Computed values

With r2SCAN+U+rVV10, we obtain for MnNH·NH3 (space group P21/c) a magnetic moment per formula unit of 0.00 μB. With r2SCAN, we obtain for Rb3MnH5 (space group #140) a magnetic moment of 0.00 μB per formula unit. Calculations on Nb<sub>2</sub>Ru<sub>3</sub>Cd (space group P-3m1, no. 164) with r2SCAN yield a magnetic moment of 0.00 μB per formula unit. With r2SCAN, we obtain for MnCo<sub>4</sub>Al<sub>2</sub>In (space group Pmmm, no. 47) (remark: doubtful; another spin order may be lower) a total spin moment of 4.88 μB per formula unit. With r2SCAN, we obtain for Lu3CrPbO8 (space group Cmcm) (remark: another spin order may be lower) a magnetic moment per formula unit of 1.00 μB. Calculations on scheelite-type PbWO4 (space group I41/a) with r2SCAN+U yield a magnetic moment of 0.00 μB/formula unit. With r2SCAN, we obtain for BaMg<sub>2</sub>N<sub>2</sub> (space group P-3m1, no. 164) a magnetic moment per formula unit of 0.00 μB. Calculations on K<sub>9</sub>Fe<sub>2</sub>S<sub>7</sub> (space group P2<sub>1</sub>3, no. 198) with r2SCAN+rVV10 yield a net moment per formula unit of 0.00 μB. With r2SCAN+rVV10, we obtain for LiIn2AlCl6 (space group #225) a total spin moment per formula unit of 0.00 μB. With r2SCAN, we obtain for double perovskite Ba<sub>2</sub>ZnMoO<sub>6</sub> a net magnetic moment of 0.00 μB/formula unit. Calculations on NaLiSnS<sub>2</sub> (space group Cmc2<sub>1</sub>, no. 36) with rev-vdW-DF2 yield a total magnetic moment per formula unit of 0.00 μB. Calculations on CuHg2GaSe4 (space group I-42m) with r2SCAN+rVV10 yield a total magnetic moment per formula unit of 0.00 μB. Calculations on Gd<sub>3</sub>GaO (space group Pm-3m, no. 221) with r2SCAN+rVV10 yield a total magnetic moment of 0.00 μB/formula unit. With PBE, we obtain for YReFe<sub>11</sub> (space group Imm2, no. 44) a total magnetic moment per formula unit of 21.41 μB. Calculations on UPtSn (space group P-62m, no. 189) with BLYP+SOC (remark: other calculations of this phase find no net moment) yield a total spin moment per formula unit of 2.22 μB. With PBE, we obtain for Mn<sub>2</sub>CuSSe<sub>2</sub> (space group P3m1, no. 156) (remark: another spin order may be lower) a magnetic moment of 8.56 μB per formula unit. Calculations on BeMnF<sub>4</sub> (space group Cmm2, no. 35) with r2SCAN+U+rVV10 yield a net moment per formula unit of 0.00 μB. Calculations on UIr2BeSi (space group P4/nmm) with r2SCAN yield a magnetic moment of 0.00 μB/formula unit. With r2SCAN, we obtain for AgInS<sub>2</sub> (space group I4<sub>1</sub>/amd, no. 141) a total magnetic moment of 0.00 μB per formula unit. Calculations on L10 FePt (space group P4/mmm, no. 123) with HSE12s yield a total spin moment per formula unit of 3.78 μB. With r2SCAN, we obtain for Co3In2B2 (space group Cmmm) (remark: another spin order may be lower) a magnetic moment of 2.96 μB per formula unit. Calculations on Pt<sub>2</sub>TlBi<sub>3</sub> (space group Pm, no. 6) with r2SCAN yield a net moment of 0.00 μB/formula unit. With N12, we obtain for NdSb<sub>2</sub>O<sub>4</sub>Cl (space group P4/mmm, no. 123) (remark: another spin order may be lower) a total magnetic moment of 3.00 μB per formula unit. Calculations on RaBaS<sub>2</sub> (space group R-3m, no. 166) with r2SCAN yield a total magnetic moment of 0.00 μB/formula unit.